DFT results

Ga2CuNiLi4 in P-4m2 was studied in r2SCAN meta-GGA, where its plasma frequency equals 6.46 eV, its rms Fermi velocity equals 7.47 ×10⁵ m/s, its resistivity times mean free path equals 9.12 ×10⁻¹⁶ Ω m², its lowest plasma frequency equals 6.06 eV, its highest plasma frequency equals 6.65 eV and its resistivity times mean free path along best axis equals 8.63 ×10⁻¹⁶ Ω m².
Within r2SCAN meta-GGA, Ba2CaIr4Ge4 in Cmcm is found to have a plasma frequency of 2.33 eV, a rms Fermi velocity of 3.12 ×10⁵ m/s, a resistivity times mean free path of 30.8 ×10⁻¹⁶ Ω m², a lowest plasma frequency of 1.14 eV, a highest plasma frequency of 3.14 eV and a resistivity times mean free path along best axis of 19.6 ×10⁻¹⁶ Ω m².
titanium monofluoride in P3m1 was studied in r2SCAN+U+rVV10, where its plasma frequency equals 0.64 eV, its rms Fermi velocity equals 1.21 ×10⁵ m/s, its resistivity times mean free path equals 153 ×10⁻¹⁶ Ω m², its lowest plasma frequency equals 0.01 eV, its highest plasma frequency equals 0.78 eV and its resistivity times mean free path along best axis equals 102 ×10⁻¹⁶ Ω m².
CuY2Si in P21/m was studied in r2SCAN meta-GGA, where its plasma frequency equals 2.15 eV, its rms Fermi velocity equals 2.77 ×10⁵ m/s, its resistivity times mean free path equals 32.5 ×10⁻¹⁶ Ω m², its lowest plasma frequency equals 1.95 eV, its highest plasma frequency equals 2.31 eV and its resistivity times mean free path along best axis equals 28.5 ×10⁻¹⁶ Ω m².
Ir4NiLa2P3 in P-4m2 was studied in r2SCAN meta-GGA, where its plasma frequency equals 2.24 eV, its rms Fermi velocity equals 2.96 ×10⁵ m/s, its resistivity times mean free path equals 32.3 ×10⁻¹⁶ Ω m², its lowest plasma frequency equals 1.48 eV, its highest plasma frequency equals 2.53 eV and its resistivity times mean free path along best axis equals 26.2 ×10⁻¹⁶ Ω m².
Within r2SCAN+rVV10, SnBa6O2 in C2/m is found to have a plasma frequency of 1.05 eV, a rms Fermi velocity of 2.11 ×10⁵ m/s, a resistivity times mean free path of 104 ×10⁻¹⁶ Ω m², a lowest plasma frequency of 0.85 eV, a highest plasma frequency of 1.24 eV and a resistivity times mean free path along best axis of 76.7 ×10⁻¹⁶ Ω m².
Within r2SCAN meta-GGA, Sc6SiTe3Se2 in C2/m is found to have a plasma frequency of 3.03 eV, a rms Fermi velocity of 3.92 ×10⁵ m/s, a resistivity times mean free path of 21.7 ×10⁻¹⁶ Ω m², a lowest plasma frequency of 2.14 eV, a highest plasma frequency of 3.43 eV and a resistivity times mean free path along best axis of 17.0 ×10⁻¹⁶ Ω m².
Al5InSr3Ba2 in P-6m2 was studied in r2SCAN meta-GGA, where its plasma frequency equals 2.36 eV, its rms Fermi velocity equals 3.11 ×10⁵ m/s, its resistivity times mean free path equals 30.3 ×10⁻¹⁶ Ω m², its lowest plasma frequency equals 2.16 eV, its highest plasma frequency equals 2.72 eV and its resistivity times mean free path along best axis equals 25.0 ×10⁻¹⁶ Ω m².
Within r2SCAN meta-GGA, Pd7Mn in Fm-3m is found to have a plasma frequency of 5.99 eV, a rms Fermi velocity of 4.38 ×10⁵ m/s, a resistivity times mean free path of 7.59 ×10⁻¹⁶ Ω m² and a spin polarisation of current of 8 %.
Within r2SCAN meta-GGA, Pt2Mg3Y in C2/m is found to have a plasma frequency of 3.95 eV, a rms Fermi velocity of 5.27 ×10⁵ m/s, a resistivity times mean free path of 18.5 ×10⁻¹⁶ Ω m², a lowest plasma frequency of 2.96 eV, a highest plasma frequency of 4.64 eV and a resistivity times mean free path along best axis of 13.5 ×10⁻¹⁶ Ω m².
Ba2Au3In4Ge in P-4m2 was studied in r2SCAN meta-GGA, where its plasma frequency equals 3.71 eV, its rms Fermi velocity equals 4.95 ×10⁵ m/s, its resistivity times mean free path equals 19.0 ×10⁻¹⁶ Ω m², its lowest plasma frequency equals 2.12 eV, its highest plasma frequency equals 4.28 eV and its resistivity times mean free path along best axis equals 14.6 ×10⁻¹⁶ Ω m².
Within r2SCAN meta-GGA, Zn6La2Si3 in P-62m is found to have a plasma frequency of 1.36 eV, a rms Fermi velocity of 3.62 ×10⁵ m/s, a resistivity times mean free path of 114 ×10⁻¹⁶ Ω m², a lowest plasma frequency of 1.23 eV, a highest plasma frequency of 1.58 eV and a resistivity times mean free path along best axis of 93.5 ×10⁻¹⁶ Ω m².
Zn2CuSr3 in Pnma was studied in r2SCAN meta-GGA, where its plasma frequency equals 2.21 eV, its rms Fermi velocity equals 3.26 ×10⁵ m/s, its lowest plasma frequency equals 1.70 eV and its highest plasma frequency equals 2.93 eV.
Within r2SCAN meta-GGA, MoW6V in Cmmm is found to have a plasma frequency of 6.79 eV, a rms Fermi velocity of 8.47 ×10⁵ m/s, a resistivity times mean free path of 9.61 ×10⁻¹⁶ Ω m², a lowest plasma frequency of 6.72 eV, a highest plasma frequency of 6.86 eV and a resistivity times mean free path along best axis of 9.38 ×10⁻¹⁶ Ω m².
Within r2SCAN meta-GGA, Al6GaZn2 in C2/m is found to have a plasma frequency of 9.09 eV, a rms Fermi velocity of 11.9 ×10⁵ m/s, a resistivity times mean free path of 7.55 ×10⁻¹⁶ Ω m², a lowest plasma frequency of 8.63 eV, a highest plasma frequency of 9.59 eV and a resistivity times mean free path along best axis of 6.96 ×10⁻¹⁶ Ω m².
Within r2SCAN meta-GGA, TaCaAs2 in R-3m is found to have a plasma frequency of 3.49 eV, a rms Fermi velocity of 4.43 ×10⁵ m/s, a resistivity times mean free path of 20.0 ×10⁻¹⁶ Ω m², a lowest plasma frequency of 1.65 eV, a highest plasma frequency of 4.11 eV and a resistivity times mean free path along best axis of 14.5 ×10⁻¹⁶ Ω m².
Within r2SCAN meta-GGA, SnInCu2 in Amm2 is found to have a plasma frequency of 8.24 eV, a rms Fermi velocity of 12.5 ×10⁵ m/s, a resistivity times mean free path of 9.31 ×10⁻¹⁶ Ω m², a lowest plasma frequency of 7.22 eV, a highest plasma frequency of 9.14 eV and a resistivity times mean free path along best axis of 7.61 ×10⁻¹⁶ Ω m².
MnCoAl12 in Amm2 was studied in r2SCAN meta-GGA, where its plasma frequency equals 2.46 eV, its rms Fermi velocity equals 3.60 ×10⁵ m/s, its resistivity times mean free path equals 33.4 ×10⁻¹⁶ Ω m², its lowest plasma frequency equals 1.58 eV, its highest plasma frequency equals 3.26 eV and its resistivity times mean free path along best axis equals 21.0 ×10⁻¹⁶ Ω m².
Al4Ir5Sc in P4/mmm was studied in r2SCAN meta-GGA, where its plasma frequency equals 5.04 eV, its rms Fermi velocity equals 6.84 ×10⁵ m/s, its resistivity times mean free path equals 16.4 ×10⁻¹⁶ Ω m², its lowest plasma frequency equals 4.35 eV, its highest plasma frequency equals 5.36 eV and its resistivity times mean free path along best axis equals 14.6 ×10⁻¹⁶ Ω m².
VCoNiIr in Pmmm was studied in r2SCAN meta-GGA, where its plasma frequency equals 4.29 eV, its rms Fermi velocity equals 4.34 ×10⁵ m/s, its resistivity times mean free path equals 12.7 ×10⁻¹⁶ Ω m², its lowest plasma frequency equals 4.18 eV, its highest plasma frequency equals 4.49 eV and its resistivity times mean free path along best axis equals 11.7 ×10⁻¹⁶ Ω m².
Within r2SCAN meta-GGA, Ag4AuZn3 in Pmm2 is found to have a plasma frequency of 7.60 eV, a rms Fermi velocity of 12.0 ×10⁵ m/s, a resistivity times mean free path of 10.7 ×10⁻¹⁶ Ω m², a lowest plasma frequency of 7.09 eV, a highest plasma frequency of 8.31 eV and a resistivity times mean free path along best axis of 9.43 ×10⁻¹⁶ Ω m².
Within r2SCAN meta-GGA, ZnPtZr2 in P4/mmm is found to have a plasma frequency of 4.57 eV, a rms Fermi velocity of 4.52 ×10⁵ m/s, a resistivity times mean free path of 11.2 ×10⁻¹⁶ Ω m², a lowest plasma frequency of 4.39 eV, a highest plasma frequency of 4.67 eV and a resistivity times mean free path along best axis of 10.9 ×10⁻¹⁶ Ω m².
Within r2SCAN meta-GGA, Sc3CSbN in P-3m1 is found to have a plasma frequency of 4.02 eV, a rms Fermi velocity of 6.70 ×10⁵ m/s, a resistivity times mean free path of 24.5 ×10⁻¹⁶ Ω m², a lowest plasma frequency of 0.32 eV, a highest plasma frequency of 4.92 eV and a resistivity times mean free path along best axis of 16.4 ×10⁻¹⁶ Ω m².
Within r2SCAN meta-GGA, Rh2AuS4 in Fd-3m is found to have a plasma frequency of 1.98 eV, a rms Fermi velocity of 1.83 ×10⁵ m/s and a resistivity times mean free path of 24.4 ×10⁻¹⁶ Ω m².
Within r2SCAN meta-GGA, Pd3Zr7 in P63mc is found to have a plasma frequency of 1.15 eV, a rms Fermi velocity of 1.03 ×10⁵ m/s, a resistivity times mean free path of 43.7 ×10⁻¹⁶ Ω m², a lowest plasma frequency of 1.10 eV, a highest plasma frequency of 1.25 eV and a resistivity times mean free path along best axis of 37.6 ×10⁻¹⁶ Ω m².
Pt2YGeSi in P4/nmm was studied in r2SCAN meta-GGA, where its plasma frequency equals 4.84 eV, its rms Fermi velocity equals 5.83 ×10⁵ m/s, its resistivity times mean free path equals 12.8 ×10⁻¹⁶ Ω m², its lowest plasma frequency equals 3.91 eV, its highest plasma frequency equals 5.24 eV and its resistivity times mean free path along best axis equals 10.9 ×10⁻¹⁶ Ω m².
RhY5 in C2/m was studied in r2SCAN meta-GGA, where its plasma frequency equals 2.22 eV, its rms Fermi velocity equals 2.72 ×10⁵ m/s, its resistivity times mean free path equals 28.9 ×10⁻¹⁶ Ω m², its lowest plasma frequency equals 1.72 eV, its highest plasma frequency equals 2.84 eV and its resistivity times mean free path along best axis equals 19.0 ×10⁻¹⁶ Ω m².
Ba5Pt2Au5 in C2/m was studied in r2SCAN meta-GGA, where its plasma frequency equals 2.51 eV, its rms Fermi velocity equals 3.82 ×10⁵ m/s, its resistivity times mean free path equals 32.9 ×10⁻¹⁶ Ω m², its lowest plasma frequency equals 2.42 eV, its highest plasma frequency equals 2.61 eV and its resistivity times mean free path along best axis equals 29.8 ×10⁻¹⁶ Ω m².
RhCoZr6 in I4/mmm was studied in r2SCAN meta-GGA, where its plasma frequency equals 3.48 eV, its rms Fermi velocity equals 3.71 ×10⁵ m/s, its resistivity times mean free path equals 16.2 ×10⁻¹⁶ Ω m², its lowest plasma frequency equals 2.97 eV, its highest plasma frequency equals 3.71 eV and its resistivity times mean free path along best axis equals 14.2 ×10⁻¹⁶ Ω m².
Within r2SCAN meta-GGA, La3Ir2Cu4 in C2/m is found to have a plasma frequency of 2.70 eV, a rms Fermi velocity of 3.48 ×10⁵ m/s, a resistivity times mean free path of 24.7 ×10⁻¹⁶ Ω m², a lowest plasma frequency of 2.01 eV, a highest plasma frequency of 3.13 eV and a resistivity times mean free path along best axis of 18.7 ×10⁻¹⁶ Ω m².
Zr6NiSn2 in P-62m was studied in r2SCAN meta-GGA, where its plasma frequency equals 3.67 eV, its rms Fermi velocity equals 3.74 ×10⁵ m/s, its resistivity times mean free path equals 13.9 ×10⁻¹⁶ Ω m², its lowest plasma frequency equals 2.10 eV, its highest plasma frequency equals 5.62 eV and its resistivity times mean free path along best axis equals 6.09 ×10⁻¹⁶ Ω m².
Sn2CoHf6 in P-62m was studied in r2SCAN meta-GGA, where its plasma frequency equals 4.09 eV, its rms Fermi velocity equals 4.56 ×10⁵ m/s, its resistivity times mean free path equals 13.9 ×10⁻¹⁶ Ω m², its lowest plasma frequency equals 1.87 eV, its highest plasma frequency equals 6.57 eV and its resistivity times mean free path along best axis equals 5.51 ×10⁻¹⁶ Ω m².